Computed values

rock-salt SrS (Fm-3m)
functional: DFT (PBE)
unit cell volume (Z = 4): 222.9 Å³

monoclinic Co3Sn4 (C2/m)
functional: DFT (r2SCAN)
unit cell volume: 251.2 Å³
number of atoms in the cell: 14
volume per atom: 17.94 Å³

monoclinic In2GaAl2Sb5 (Cm)
functional: PET-OMat-S (machine-learned potential)
unit cell volume: 650.7 Å³
number of formula units Z: 2
volume per atom: 32.53 Å³

tetragonal LaLuAl2O6 (I-42m)
functional: PET-OMAD-S (machine-learned potential)
unit cell volume (20 atoms): 209.7 Å³

orthorhombic cesium chromate (Pnma)
functional: HSE06+D3
unit cell volume: 576.8 Å³
number of atoms in the cell: 28

Zr2Pt (Immm)
functional: hybrid DFT (HSE06)
unit cell volume (6 atoms): 118.9 Å³

triclinic RbK2As7 (P-1)
functional: r2SCAN+rVV10
unit cell volume (Z = 2): 645.0 Å³
volume per atom: 32.25 Å³

BeAs2 (I41/amd)
functional: DFT (r2SCAN)
unit cell volume: 226.0 Å³
number of atoms in the cell: 12

rhombohedral sodium bismuth titanate (R3)
functional: PBE+U
unit cell volume (hexagonal axes): 366.4 Å³
number of atoms in the cell: 30

tetragonal La6Ir3Sn (I4/mcm)
functional: DFT (r2SCAN)
unit cell volume (80 atoms): 2251 Å³

Ba4Zn2As3P (Cm)
functional: DFT (r2SCAN)
unit cell volume (20 atoms): 604.7 Å³

hexagonal CrMoN2 (P63/mmc)
functional: DFT (PBEsol)
remark: doubtful
unit cell volume: 71.53 Å³
number of atoms in the cell: 8

LaAlS2 (P21/m)
functional: PET-MAD-S 1.6+D3(BJ) (machine-learned potential)
unit cell volume (Z = 2): 170.6 Å³
volume per atom: 21.33 Å³

orthorhombic SrMgAu (Pnma)
functional: DFT (r2SCAN)
unit cell volume (12 atoms): 315.2 Å³

orthorhombic Zr2Se2S (Fddd)
functional: DFT (r2SCAN)
unit cell volume: 1779 Å³
number of formula units Z: 16
volume per atom: 22.24 Å³

monoclinic Ba3IrC4 (C2/m)
functional: DFT (r2SCAN)
unit cell volume: 351.0 Å³
number of atoms in the cell: 16
volume per atom: 21.94 Å³